DFT results

1. GeSnO₄ (C2): MACE-MPA-0 (machine-learned potential) conventional cell volume 476.7 Å³, number of formula units Z 4
2. ScAu₂Zn (Fm3̄m): DFT (r2SCAN) cell volume (16 atoms) 278.0 Å³, volume per atom 17.37 Å³
3. ScCoNi₂B₂ (Cccm): DFT-PBEsol conventional cell volume 242.0 Å³, number of atoms in the cell 24, volume per atom 10.08 Å³
4. SmAlSF₄ (P4̄2m): r2SCAN+rVV10 cell volume V (56 atoms) 785.1 Å³
5. Hf₃NbO₈ (Pmm2): PET-OMAD-S (machine-learned potential) cell volume 128.2 Å³, number of formula units Z 1
6. ZrTaGaC (P6̄m2): DFT-PBEsol cell volume 243.9 Å³, number of formula units Z 4
7. Cu₂In (Cmcm): hybrid DFT (HSE06) cell volume V 184.9 Å³, number of formula units Z 4
8. fcc ScH₂: DFT-PBE unit cell volume 108.5 Å³, number of atoms in the cell 12, volume per atom 9.041 Å³
9. NaY₂CuSe₄ (R3m): DFT (r2SCAN) unit cell volume (hexagonal axes) 583.0 Å³, number of formula units Z 3, volume per atom 24.29 Å³
10. AuCu₂AsSe₄ (P4̄2m): DFT (LDA) unit cell volume (8 atoms) 152.9 Å³
11. Li4Al2Ti5Nb4O25 (P1): DFT (r2SCAN) unit cell volume (40 atoms) 466.4 Å³, volume per atom 11.66 Å³
12. YAg₂SbS₄ (P2/m): DFT (r2SCAN) volume of the unit cell 171.0 Å³, number of atoms in the cell 8
13. rhombohedral BiAlO₃: r2SCAN+D4 unit cell volume (hexagonal axes) 330.3 Å³, number of formula units Z 6
14. YGa₂ (P6/mmm): DFT (r2SCAN) unit-cell volume (Z = 1) 62.52 Å³
15. wurtzite CdO (P6₃mc): hybrid DFT (HSE06) volume of the conventional unit cell (4 atoms) 65.24 Å³
16. ZrCu₃S₄ (P4̄3m): DFT (r2SCAN) unit-cell volume 170.6 Å³, number of formula units Z 1, volume per atom 21.33 Å³